First-principles data

Formula & Space group & Functional & Remark & Result & measured \\
\hline
trigonal nickel platinum fluoride (NiPtF$_6$) & P$\bar{3}$1c, #163 & r²SCAN+U and HSE06 & - & electronic permittivity 2.93; ionic permittivity 1.81; refractive index 1.71; birefringence 0.034; reflectance below the gap 0.069; electronic polarisability 8.76 Å³ per formula unit & - \\
SrCaGa4O8 & Imm2 & r2SCAN meta-GGA & - & electronic permittivity 3.27; ionic permittivity 10.3; refractive index 1.81; birefringence 0.053; reflectance below the gap 0.083; electronic polarisability 19.4 Å³ per formula unit & - \\
hexagonal zirconium selenide (ZrSe$_2$) & P6$_3$mc, #186 & HSE06 hybrid DFT & - & electronic permittivity 9.20; refractive index 3.03; birefringence 0.981; reflectance below the gap 0.254; electronic polarisability 13.6 Å³ per formula unit & - \\
quaternary Heusler AlCoFeTi & - & r2SCAN meta-GGA & - & electronic permittivity 35.6; ionic permittivity 17.4; refractive index 5.97; birefringence 0.000; reflectance below the gap 0.508; electronic polarisability 10.5 Å³ per formula unit & - \\
tetragonal Ba$_3$Cl$_2$Er$_2$O$_5$ & I4/mmm, #139 & r2SCAN meta-GGA & has imaginary modes & electronic permittivity 3.63; refractive index 1.90; birefringence 0.018; reflectance below the gap 0.097; electronic polarisability 26.6 Å³ per formula unit; highest polar longitudinal frequency 736 cm-1 & - \\
wolframite InO$_4$Ta & P2/c, #13 & HSE06 hybrid DFT & - & electronic permittivity 4.25; refractive index 2.06; birefringence 0.074; reflectance below the gap 0.120; electronic polarisability 9.00 Å³ per formula unit & - \\
inverse spinel In$_2$NiS$_4$ & Imma, #74 & HSE06 hybrid DFT & - & electronic permittivity 7.02; refractive index 2.65; birefringence 0.079; reflectance below the gap 0.204; electronic polarisability 23.3 Å³ per formula unit & - \\
Ba6ZrS8 & Fm-3m & HSE06 hybrid DFT & - & electronic permittivity 4.29; refractive index 2.07; birefringence 0.000; reflectance below the gap 0.122; electronic polarisability 61.2 Å³ per formula unit & - \\
monoclinic titanium niobium oxide (TiNbO$_4$) & C2/m, #12 & r²SCAN+U and HSE06 & - & electronic permittivity 5.19; ionic permittivity 14.7; refractive index 2.28; birefringence 0.230; reflectance below the gap 0.152; electronic polarisability 11.0 Å³ per formula unit & - \\
triclinic MnO$_{24}$P$_6$V$_3$ & P1, #1 & HSE06 hybrid DFT & - & electronic permittivity 4.30; refractive index 2.07; birefringence 0.063; reflectance below the gap 0.122; electronic polarisability 52.6 Å³ per formula unit & - \\
trigonal Mo$_3$Se$_6$Te$_2$W & P3m1, #156 & r²SCAN and r²SCAN+rVV10 & - & electronic permittivity 13.7; ionic permittivity 0.51; refractive index 3.70; birefringence 1.439; reflectance below the gap 0.330; electronic polarisability 50.5 Å³ per formula unit & - \\
BiIrO4 & C2/c & HSE06 hybrid DFT & - & electronic permittivity 15.9; refractive index 3.99; birefringence 0.833; reflectance below the gap 0.359; electronic polarisability 14.7 Å³ per formula unit & - \\
BaPdCl5 & Immm & r²SCAN+rVV10 shifted to the HSE06 gap & - & electronic permittivity 16.5; birefringence at long wavelengths 4.260; birefringence at 589 nm 2.248; onset of direct absorption at 1 per μm 1.12 eV; calculated onset above band gap 0.05 eV & - \\
RbAuO & I4/mmm & HSE06 hybrid DFT & - & electronic permittivity 3.48; refractive index 1.87; birefringence 0.217; reflectance below the gap 0.091; electronic polarisability 7.81 Å³ per formula unit & - \\
orthorhombic FHNaO$_4$PSn & Pnma, #62 & HSE06 hybrid DFT & - & electronic permittivity 2.87; refractive index 1.69; birefringence 0.124; reflectance below the gap 0.066; electronic polarisability 10.5 Å³ per formula unit & - \\
α-FeLiO$_4$P & - & r²SCAN+U and HSE06 & - & electronic permittivity 2.92; ionic permittivity 5.30; refractive index 1.71; birefringence 0.011; reflectance below the gap 0.068; electronic polarisability 6.76 Å³ per formula unit & refractive index 1.7 (triphylite, at 589 nm, greatest principal value), size of the birefringence 0.007 (triphylite, at 589 nm) \\